Calculated properties

Compound  Space group  System  Method  Result
CuSnGe  F-43m, no. 216  -  GGA-PBEsol  shear modulus (Hill average) 5.85 GPa; Young's modulus (Hill average) 17.16 GPa; elastic constant C11 118.2 GPa; elastic constant C12 65.85 GPa; elastic constant C44 0.55 GPa; Poisson's ratio (Hill average) 0.466
MnCoSb  Fm-3m  -  r²SCAN  states at the Fermi level per eV per atom of its element (Mn 3d) 0.23; states at the Fermi level per eV per atom of its element (Co 3d) 0.41; states at the Fermi level per eV per atom of its element (Sb 5s) 0.036; states at the Fermi level per eV per atom of its element (Sb 5p) 0.23
Bi2EuO4Br (001) surface  P4/mmm, no. 123  half a layer of Br termination above Bi, from the bulk band edges  HSE06  surface electron affinity 5.20 eV
Lu2GeO5  P21/c, no. 14  -  r²SCAN  bulk modulus 134 GPa